Q: What does GGA-PBE give for V3S2 (#155) (remark: doubtful: it includes the strain energy of another functional's geometry)?
A: The formation enthalpy is -0.47 eV per atom.

Task: estimate the r2SCAN+U result for TcNiAc2O6 (#123).
Answer: formation enthalpy -2.73 eV per atom